DFT results

Ag2GeTe3 in Cmc2_1 (evaluated at temperature T = 300 K) was studied in r2SCAN+rVV10, where its κ_L equals 0.50 W m⁻¹ K⁻¹, its κ_L (isotopically pure) equals 0.51 W m⁻¹ K⁻¹, its lattice thermal conductivity κ_L for 100 nm grains equals 0.41 W m⁻¹ K⁻¹, its lattice component of thermal diffusivity equals 0.38 mm²/s, its constant-volume heat capacity equals 1.31 MJ/(m³ K) and its heat-capacity-weighted anharmonic linewidth (% of frequency) equals 7.2. CaHfN2 in R-3m (evaluated at temperature T = 600 K) was studied in r2SCAN meta-GGA, where its κ_L equals 6.6 W m⁻¹ K⁻¹, its κ_L (isotopically pure) equals 6.7 W m⁻¹ K⁻¹, its lattice thermal conductivity κ_L for 100 nm grains equals 5.0 W m⁻¹ K⁻¹, its lattice component of thermal diffusivity equals 2.2 mm²/s, its constant-volume heat capacity equals 2.99 MJ/(m³ K) and its heat-capacity-weighted anharmonic linewidth (% of frequency) equals 5.0. BaGa2Se2S2 in Cccm (evaluated at temperature T = 300 K) was studied in r2SCAN+rVV10, where its κ_L equals 3.4 W m⁻¹ K⁻¹, its κ_L (isotopically pure) equals 3.4 W m⁻¹ K⁻¹, its lattice thermal conductivity κ_L for 100 nm grains equals 2.3 W m⁻¹ K⁻¹, its lattice component of thermal diffusivity equals 2.4 mm²/s, its constant-volume heat capacity equals 1.42 MJ/(m³ K) and its heat-capacity-weighted anharmonic linewidth (% of frequency) equals 1.8. Within r2SCAN meta-GGA, Zn3MnS4 in P3m1 (evaluated at temperature T = 600 K) is found to have a κ_ph ∥ a of 8.9 W m⁻¹ K⁻¹, a LTC along the b-axis of 8.9 W m⁻¹ K⁻¹ and a c-axis phonon thermal conductivity k_ph of 7.6 W m⁻¹ K⁻¹. Ba3Co2RuO9 in Cm (evaluated at temperature T = 600 K) was studied in r2SCAN+U, where its κ_ph ∥ a equals 2.2 W m⁻¹ K⁻¹, its LTC along the b-axis equals 2.2 W m⁻¹ K⁻¹ and its c-axis phonon thermal conductivity k_ph equals 2.4 W m⁻¹ K⁻¹. ZrAsO4 in Cm (evaluated at temperature T = 300 K) was studied in r2SCAN meta-GGA, where its κ_ph ∥ a equals 4.6 W m⁻¹ K⁻¹, its LTC along the b-axis equals 6.0 W m⁻¹ K⁻¹ and its c-axis phonon thermal conductivity k_ph equals 3.2 W m⁻¹ K⁻¹. LiSr2Fe2N3 in C2/c (evaluated at temperature T = 600 K) was studied in r2SCAN meta-GGA, where its κ_L equals 2.7 W m⁻¹ K⁻¹, its κ_L (isotopically pure) equals 2.7 W m⁻¹ K⁻¹, its lattice thermal conductivity κ_L for 100 nm grains equals 2.2 W m⁻¹ K⁻¹, its lattice component of thermal diffusivity equals 1.0 mm²/s, its constant-volume heat capacity equals 2.55 MJ/(m³ K) and its heat-capacity-weighted anharmonic linewidth (% of frequency) equals 3.9. Within r2SCAN+rVV10, MnZrTe3 in P21/m (at 300 K) is found to have a κ_L of 1.8 W m⁻¹ K⁻¹, a κ_L (isotopically pure) of 1.8 W m⁻¹ K⁻¹, a lattice thermal conductivity κ_L for 100 nm grains of 1.3 W m⁻¹ K⁻¹, a lattice component of thermal diffusivity of 1.2 mm²/s, a constant-volume heat capacity of 1.50 MJ/(m³ K) and a heat-capacity-weighted anharmonic linewidth (% of frequency) of 2.3. Sr2MgBiSb in Cmc21 (at 600 K) was studied in r2SCAN+rVV10, where its κ_ph ∥ a equals 1.2 W m⁻¹ K⁻¹, its LTC along the b-axis equals 0.73 W m⁻¹ K⁻¹ and its c-axis phonon thermal conductivity k_ph equals 0.84 W m⁻¹ K⁻¹. Within r2SCAN meta-GGA, Ba2Mg3H10 in C2/m (evaluated at temperature T = 300 K) is found to have a κ_L of 4.1 W m⁻¹ K⁻¹, a κ_L (isotopically pure) of 4.5 W m⁻¹ K⁻¹, a lattice thermal conductivity κ_L for 100 nm grains of 2.7 W m⁻¹ K⁻¹, a lattice component of thermal diffusivity of 2.5 mm²/s, a constant-volume heat capacity of 1.66 MJ/(m³ K) and a heat-capacity-weighted anharmonic linewidth (% of frequency) of 2.4. Within r2SCAN meta-GGA, AgCu2SbSe4 in I-42m (evaluated at temperature T = 300 K) is found to have a κ_L of 1.2 W m⁻¹ K⁻¹, a κ_L (isotopically pure) of 1.2 W m⁻¹ K⁻¹, a lattice thermal conductivity κ_L for 100 nm grains of 0.85 W m⁻¹ K⁻¹, a lattice component of thermal diffusivity of 0.74 mm²/s, a constant-volume heat capacity of 1.65 MJ/(m³ K) and a heat-capacity-weighted anharmonic linewidth (% of frequency) of 6.8. Within r2SCAN meta-GGA, Li3NbO4 in Pmn21 (at 600 K) is found to have a κ_L of 5.8 W m⁻¹ K⁻¹, a κ_L (isotopically pure) of 5.8 W m⁻¹ K⁻¹, a lattice thermal conductivity κ_L for 100 nm grains of 4.5 W m⁻¹ K⁻¹, a lattice component of thermal diffusivity of 1.7 mm²/s, a constant-volume heat capacity of 3.38 MJ/(m³ K) and a heat-capacity-weighted anharmonic linewidth (% of frequency) of 4.5.